First-principles data

Formula & Space group & Theory & Result \\
\hline
BaZn & Pm-3m & SevenNet-0 (machine-learned potential) & unit-cell volume (2 atoms) 69.87 Å³; volume per atom 34.94 Å³ \\
InAlPAs & Pmm2 & PET-MAD-S 1.6 (machine-learned potential) & unit cell volume (8 atoms) 193.7 Å³; volume per atom 24.21 Å³ \\